Calculated properties

formula	symmetry	functional	result
Zn5CN2	#119	r2SCAN+rVV10	unit-cell volume (160 atoms) 2189 Å³; volume per atom 13.68 Å³
RbKHfTaON3	#61	r2SCAN	unit-cell volume 1235 Å³; number of formula units Z 8; volume per atom 19.29 Å³
LaCo3SiB	#191	r2SCAN	unit-cell volume 152.3 Å³; number of formula units Z 2
Y6CN2	#12	r2SCAN+rVV10	unit-cell volume 389.3 Å³; number of formula units Z 2; volume per atom 21.63 Å³
Pt	#139	PBEsol	unit-cell volume 30.39 Å³; number of atoms in the cell 2
Ag3HfRh8	P3m1	PET-MAD-S 1.6 (machine-learned potential)	unit-cell volume 190.0 Å³; number of formula units Z 1
CsTe2Se6	#166	LDA	unit-cell volume (hexagonal axes) 1822 Å³; number of atoms in the cell 54
W3NbS5Se3	#156	r2SCAN+D3(BJ)	unit-cell volume (12 atoms) 230.6 Å³